Calculated properties

Within LDA, quaternary Heusler CoFeRuSi is found to have a cell volume (16 atoms) of 181.7 Å³.
SrGeF6 in Fm-3m, no. 225 was studied in r2SCAN, where its cell volume equals 597.0 Å³, its number of atoms in the cell equals 32 and its volume per atom equals 18.66 Å³.
GaAsS4 in I-4, no. 82 was studied in PBEsol, where its cell volume equals 278.2 Å³ and its number of atoms in the cell equals 12.
Within PBEsol, Zn3AlPAs2 in P-6m2 is found to have a cell volume (7 atoms) of 135.3 Å³ and a volume per atom of 19.34 Å³.
YbNaO2 in R-3m, no. 166 was studied in r2SCAN, where its cell volume (hexagonal axes, 12 atoms) equals 158.2 Å³.
TiBr4 in Pa-3, no. 205 was studied in revPBE (remark: it relaxed far from the starting structure), where its cell volume (40 atoms) equals 3106 Å³.
Within r2SCAN+rVV10, PtTa2Se4S2 in C2/m, no. 12 is found to have a cell volume of 387.5 Å³ and a number of atoms in the cell of 18.
Within PBEsol+D3, AlGaIn2As4 in R3m, no. 160 is found to have a cell volume (hexagonal axes) of 608.0 Å³ and a number of atoms in the cell of 24.
Within PET-OMat-S (machine-learned potential), Ni3CoGeSi3 in Pm, no. 6 is found to have a cell volume (Z = 1) of 99.08 Å³.
Within r2SCAN+rVV10, HgIn6Te4 in P-1 is found to have a cell volume (11 atoms) of 334.7 Å³.
Ca2SrBaSb2 in I4mm, no. 107 was studied in vdW-DF2, where its cell volume (12 atoms) equals 458.7 Å³ and its volume per atom equals 38.22 Å³.
Within PBEsol, InAgIrMg in F-43m, no. 216 is found to have a cell volume of 268.2 Å³ and a number of formula units Z of 4.
Within HSE06, Mg7Cu2O9 in I4/mmm, no. 139 is found to have a cell volume of 1012 Å³, a number of formula units Z of 6 and a volume per atom of 9.370 Å³.
Within LDA, NbNaSe2 in P63/mmc, no. 194 is found to have a cell volume (Z = 2) of 155.2 Å³ and a volume per atom of 19.40 Å³.
Within WC, AuPtLaMg in R3m, no. 160 is found to have a cell volume (hexagonal axes, Z = 3) of 261.9 Å³.
Within PET-OMAD-S (machine-learned potential), ScYNaKTe4 in P2/m, no. 10 is found to have a cell volume (Z = 1) of 251.5 Å³.